The (100) surface plane of monoclinic cobalt titanium sulfide CoTi2S4 (C2/m, No. 12) (11.0 Å slab) was studied in PBEsol+DMFT, where its Sommerfeld coefficient equals 21.637 mJ/(mol K²).
tetragonal Mg-Pd-Bi compound Mg2Pd5Bi (I4/mmm, No. 139) was studied in r2SCAN, where its energy above the ground-state hull equals 56 meV/atom, its cohesive energy per atom equals 3.75 eV per atom, its DOS at the Fermi level equals 0.36 per eV per atom, its bare Sommerfeld coefficient equals 6.80 mJ/(mol K²), its theoretical density equals 9.97 g/cm^3 and its heat of formation with spin-orbit effects included equals -0.444 eV per atom.